| Crystal | Space group | Method | Result | observed |
|---|---|---|---|---|
| Na2NpPuCl8 | P2/m | r²SCAN+rVV10 | site moments (Np) 3.66 μB; site moments (Pu) 4.69 μB | - |
| Fe2PtAl | P4/mmm | r²SCAN | site moments (Fe) 2.87 μB; site moments (Pt) 0.12 μB; site moments (Al) -0.11 μB | - |
| Co3Ni | Imm2 | r²SCAN | site moments (Ni) 0.81 μB | - |
| Ca2NiFeO6 | C2/m | r²SCAN+U | site moments (Ni) 0.98 μB; site moments (Fe) 3.20 μB | - |
| BiRuY4 | C2/c | r²SCAN | site moments (Ru) -0.08 μB | - |
| Cl6Cs2RbTi | C2/m | r²SCAN+U+rVV10 | site moments (Ti) 0.83 μB | - |
| Cl8Co2CrTl | R-3 | r²SCAN+U+rVV10 | site moments (Co) 2.55 μB; site moments (Cr) -2.71 μB | - |
| B2FeMn | P2_1/m | r²SCAN | site moments (Mn) 2.16 μB; site moments (Fe) 2.17 μB | - |
| EuAsO4 (europium arsenate) | I4_1/amd | r²SCAN | site moments (Eu) 5.93 μB | - |
| MnPd2Te6 | C2/m | r²SCAN+rVV10 | site moments (Mn) 3.66 μB; site moments (Pd) 0.03 μB | - |
| K2Np2PuS6 | C2/m | r²SCAN+rVV10 | site moments (Np) 3.43 μB; site moments (Pu) 4.48 μB | - |
| Cl12K5V3 | P-62m | r²SCAN+U+rVV10 | site moments (V) 2.27 μB | - |
| Bi2CuF12 | P-1 | r²SCAN+rVV10 | site moments (Cu) 0.80 μB | - |
| CaO8P2Pu | C2/m | r²SCAN | site moments (Pu) 3.56 μB | - |
| AcPaMoO6 | Pc | r²SCAN | site moments (Pa) 0.11 μB; site moments (Mo) 0.98 μB | - |
| MnNiSi | P-62m | r²SCAN | site moments (Mn) 3.30 μB; site moments (Ni) 0.13 μB | MnNiSi (TiNiSi type, Pnma): ordered moment 2.4 μB (for Mn) |
| Ra2GdSbO6 | Fm-3m | r²SCAN | site moments (Gd) 6.84 μB | - |
| CoCrN2 | R3m | r²SCAN | site moments (Co) 1.72 μB; site moments (Cr) -1.62 μB | - |
| Y2Fe14Ga3C2 | C2/m | r²SCAN | site moments (Y) -0.11 μB; site moments (C) -0.14 μB | - |
| CoO24P6W3 | R3 | r²SCAN+U | site moments (Co) 2.65 μB | - |
| O6Ti2W | C2/m | r²SCAN+U | site moments (Ti) 0.10 μB; site moments (W) 0.94 μB | - |
| Fe2Pt8Ga | C2/m | r²SCAN | site moments (Fe) 3.44 μB | - |
| Cl6LiNaPu | P-31c | r²SCAN+rVV10 | site moments (Pu) 3.85 μB | - |
| Cu3O12Pt4Y | Im-3 | r²SCAN | site moments (Cu) 0.54 μB; site moments (Pt) -0.04 μB; site moments (O) 0.06 μB | - |
| NiCoSe2 | P-4m2 | r²SCAN+rVV10 | site moments (Ni) 0.05 μB | - |
| Mn3RuTi4 | Pmmm | r²SCAN | site moments (Ru) 0.19 μB | - |
| Ge4IrNi15 | P4/mmm | r²SCAN | site moments (Ir) 0.82 μB | - |
| Y4Sb2Te | I-42d | r²SCAN+rVV10 | site moments (Y) 0.17 μB | - |
| Ni5Pt2Ga2 | C2/m | r²SCAN | site moments (Pt) 0.11 μB | - |
| Tl3NpSn2Se6 | C2/m | r²SCAN+rVV10 | site moments (Np) 3.07 μB | - |
| Pd14TiV | P4/mmm | r²SCAN | site moments (V) 1.47 μB | - |
| AgGeMn2Te4 | I-42m | r²SCAN+rVV10 | site moments (Mn) 4.31 μB; site moments (Ge) -0.04 μB; site moments (Te) -0.05 μB | - |